Computed values

formula; space group; system; method; result; expt.
Mg15Mo4O21; C2/m; -; r2SCAN+U; bulk elastic modulus 160 GPa; -
Zn2SiS4; I-4; temperature: 300; HSE06 hybrid DFT; "largest principal value of the lattice thermal conductivity tensor at 300 K (HSE06, phonon BTE) 10.86 W m⁻¹ K⁻¹; isotropic average of κl at 300 K in the absence of isotopic disorder (HSE06 Boltzmann transport calculation) 11.00 W m⁻¹ K⁻¹; four-phonon scattering fraction for heat-carrying phonons at 300 K (BTE, HSE06) 6.5 %; Λ50 at 300 K (phonon BTE, HSE06) 208.3 nm; a-axis lattice thermal conductivity at 300 K (BTE, HSE06) 10.86 W m⁻¹ K⁻¹; κL along b at 300 K (BTE, HSE06) 10.86 W m⁻¹ K⁻¹"; -
CaTa4O11; P6322; -; r2SCAN meta-GGA; "high-frequency relative permittivity 4.74; ε_ion 32.9; n 2.18; birefringence 0.057; below-bandgap Fresnel reflectance 0.137; electronic polarizability 27.3 Å³ per formula unit"; -
HgZn3S4; P-43m; In(Hg), on 1 of 4 sublattice sites; r2SCAN+D3(BJ)-ATM+SOC; "theoretical maximum bandgap in the neighbourhood of the Fermi energy 1.714 eV; theoretical HOMO-LUMO gap 0.000 eV"; -
SbCrO3; R3c; -; vdW-DF-cx; volume 11.6 Å³ per atom; -
MgSiO3; C2/m; -; rigid-ion Morse (force field); lowest optical phonon frequency at Γ (imaginary shown as negative) 150.3 cm-1; -
Sn3SbAs2; Fmm2; -; r2SCAN+rVV10; volume 26.2 Å³ per atom; -
PdS2; C2/m; -; r2SCAN+rVV10; formation energy per atom -0.29 eV atom⁻¹; PdS2 (Pbca): formation enthalpy -0.281 eV/atom (298 K)
NaBa3SbO6; R-3c; -; r2SCAN meta-GGA; "average atomic basin volume of sodium from Bader analysis 8.5 Å^3; average atomic basin volume of barium from Bader analysis 24.1 Å^3; average atomic basin volume of antimony from Bader analysis 9.1 Å^3; average atomic basin volume of oxygen from Bader analysis 15.4 Å^3"; -
Sc4CoNi; C2/c; -; r2SCAN meta-GGA; "scandium 3d occupation number per atom 1.9; centre of gravity of the occupied Sc 3d states with respect to the Fermi energy -1.64 eV; cobalt 3d occupation number per atom 8.0; centre of gravity of the occupied Co 3d states with respect to the Fermi energy -1.98 eV; nickel 3d occupation number per atom 8.9; centre of gravity of the occupied Ni 3d states with respect to the Fermi energy -2.23 eV"; -
Dy2ZnS4; Pnma; Ni(Zn); r2SCAN with HSE06 band edges; photoluminescence linewidth at 300 K for recombination of a valence-band hole with the defect in charge state -1 0.41 eV; -
C14H12CdN8S2; P-1; (001) surface, ending in H over N, from the bulk band edges; r2SCAN+rVV10; surface ionization potential (IP) 5.85 eV; -
MoCo2Pt; I-4m2; -; r2SCAN meta-GGA; "average atomic basin volume of molybdenum from Bader analysis 12.9 Å^3; average atomic basin volume of cobalt from Bader analysis 10.9 Å^3; average atomic basin volume of platinum from Bader analysis 17.5 Å^3"; -
C6H12N2S4; P-1; -; HISS; theoretical Eg 1.56 eV; -
Ga0.625V0.375N; P63mc; disordered solid solution; HSE06 hybrid DFT; theoretical Eg 1.84 eV; -
Sc2Mn3Ir; C2/m; -; r2SCAN meta-GGA; formation energy per atom -0.47 eV atom⁻¹; -